Computed values

Formula  Space group  System  Method  Result
InAu3Sc4  R-3m  at a pressure of 1.5 GPa  DFT-r2SCAN  lowest q = 0 optical phonon frequency ν_opt (minus sign if imaginary) 22.59 cm⁻¹
RhCuS2  R3m  -  DFT-HSE06  calculated E_gap 1.0 eV
trirutile-type V2LiF6  -  -  r²SCAN+U  site-resolved magnetic moment (V) 1.92 μ_B
Hf2CGe  R3m  -  DFT-r2SCAN  product of resistivity and electron mean free path in the ab plane 10.09 10⁻¹⁶ Ω m²; out-of-plane (c-axis) ρλ product 17.46 10⁻¹⁶ Ω m²